First-principles data

Within DFT-PBEsol, cesium cadmium chloride (#166) is found to have a unit cell volume (hexagonal axes) of 1322 Å³ and a number of atoms in the cell of 45.
Within DFT-r2SCAN, AlC$_2$CsO$_3$S$_3$ (#1) is found to have a unit cell volume of 185.8 Å³ and a number of atoms in the cell of 10.
Ge$_2$PdPt$_5$Si (#38) was studied in SevenNet-0 (machine-learned potential), where its cell volume equals 280.2 Å³, its number of formula units Z equals 2 and its volume per atom equals 15.57 Å³.
magnesium hexafluorostannate (#225) was studied in DFT-PBEsol, where its unit cell volume (32 atoms) equals 493.5 Å³.
Hf$_3$La$_4$O$_{12}$ (#148) was studied in DFT-r2SCAN, where its volume of the unit cell (hexagonal axes, Z = 3) equals 779.2 Å³ and its volume per atom equals 13.67 Å³.
CsScSe$_2$ (#15) was studied in DFT-PBEsol, where its conventional cell volume (Z = 4) equals 598.5 Å³.
Within DFT-r2SCAN, Co$_3$Pt (#139) is found to have a unit cell volume (8 atoms) of 97.10 Å³.
tetragonal copper chromite (#141) was studied in r²SCAN+rVV10, where its unit cell volume equals 278.0 Å³ and its number of atoms in the cell equals 28.
AgAlCl$_6$Rb$_2$ (#225) was studied in DFT-r2SCAN, where its cell volume equals 1028 Å³ and its number of formula units Z equals 4.
yttrium diselenide (#14) was studied in DFT-r2SCAN, where its volume of the conventional unit cell (12 atoms) equals 278.8 Å³.
AsIn$_4$PSb$_2$ (#115) was studied in DFT-PBEsol, where its volume of the conventional unit cell equals 244.6 Å³, its number of formula units Z equals 1 and its volume per atom equals 30.57 Å³.
Within HISS, Ta6NiAs2 (P-62m) is found to have a cell volume V (Z = 1) of 145.6 Å³ and a volume per atom of 16.17 Å³.